(100) orthorhombic HgSO4 surface (Pmn21), film 13.1 angstroms in thickness by PBEsol => surface formation energy 0.32 J/m²
CsClF (I4/mmm) by a learned potential, harmonic, on a structure that the potential relaxed and DFT didn't => lowest Γ-point optical phonon frequency from a machine-learned potential (negative if imaginary) 36 1/cm, maximum phonon frequency at Γ from a machine-learned interatomic potential (no NAC) 481 1/cm, minimum phonon frequency over cell-doubling q-points with a machine-learned interatomic potential (negative values denote imaginary frequencies) 15 1/cm, imaginary soft-mode frequency from an ML potential (most negative value, 0 if none) 0 1/cm, phonon ω_max (MLIP) 482 1/cm, average vibrational frequency calculated with a machine-learned force field 137 1/cm
cubic K2PbCl6 (Fm-3m) by r2SCAN+rVV10 => net spin moment 0.00 μB per atom
LiVSe2 (P-3m1) by r2SCAN+rVV10 => formation enthalpy -1.16 eV per atom